Simulation summary

When the (01-12) surface of CoRuF6 (R-3) (ending in half a plane of F over 2 F, CoRu, 2 F, 2 F and 2 F, from the bulk band edges) is calculated with r²SCAN+U, the surface ionization energy is 7.30 eV.